DFT results

crystal & space group & system & method & E$_{ads}$(H) from RPBE [eV] \\
\hline
TiPt$_2$Zn & Pmmn & (001)-oriented surface & RPBE & -0.06 \\
Li$_2$Zr$_9$C$_6$O$_6$ & C2/m & (001)-oriented surface, slab: large & RPBE & 0.75 \\